[r2SCAN] AuMo6Se8 (R-3): magnetic moment = 0.00 μB per formula unit
[r2SCAN+rVV10] CdAs2 (Pna21): total magnetic moment = 0.00 μB/formula unit
[PBEsol+SOC] Ge1 Mn1 Zr1 (Pnma) (remark: other calculations of this phase find no net moment): net magnetic moment = 1.75 μB per formula unit
[r2SCAN] normal spinel NiAl2O4: total spin moment = 0.00 μB per formula unit
[r2SCAN] Ni4 Si3 Sn1 (Pm): net moment = 0.00 μB/formula unit
[r2SCAN] F2 O4 Zn5 (Amm2): magnetic moment = 0.00 μB/formula unit
[BLYP] perovskite MgNi3C: total magnetic moment = 0.00 μB per formula unit
[PBEsol] Ce2TeS (P4/mmm) (remark: doubtful; another spin order may be lower): magnetic moment per formula unit = 1.27 μB
[vdW-DF2] orthorhombic CuGeO3 (Pmma) (remark: not the ground state): total magnetic moment = 0.08 μB/formula unit
[r2SCAN] MnAu8Cu2 (C2/m) (remark: another spin order may be lower): magnetic moment = 4.39 μB/formula unit
[vdW-DF-cx] C2 Y3 (P-3m1): net moment = 0.00 μB/formula unit
[r2SCAN+rVV10] Pd2 S1 Te3 (Cm): total spin moment = 0.00 μB per formula unit
[r2SCAN+U] Co3 O4 Zn1 (P6_3mc): net magnetic moment = 0.00 μB/formula unit
[PBEsol] Nb3CrC4 (Pm-3m) (remark: another spin order may be lower): magnetic moment = 1.86 μB per formula unit
[r2SCAN] Ge1 Pd1 Pt1 (Pnma): total spin moment = 0.00 μB/formula unit
[r2SCAN] P1 Ti1 (P6_3/mmc): magnetic moment = 0.00 μB per formula unit
[r2SCAN+U] Al4 Ge1 Ni1 O9 (Cc): net moment = 0.00 μB/formula unit
[r2SCAN+rVV10] Hf1 N1 Na1 O1 (R3m): magnetic moment = 0.00 μB per formula unit
[HSEsol] Ba1 Na1 O6 Sb1 Zr1 (P4/nmm): total spin moment = 0.00 μB per formula unit
[r2SCAN+U+rVV10] Br6 K1 Na2 V1 (R3): net moment = 2.0 μB/formula unit
[r2SCAN] La2 N4 Th1 Y1 (P2/m): magnetic moment = 0.00 μB per formula unit
[r2SCAN] TiO2 (Pnnm): total spin moment = 0.00 μB per formula unit
[PBEsol] Al7 Co4 Cu3 (P3m1) (remark: another spin order may be lower): magnetic moment per formula unit = 2.93 μB
[r2SCAN+rVV10] Sr1 Te4 Y2 (P2/m): magnetic moment = 0.00 μB/formula unit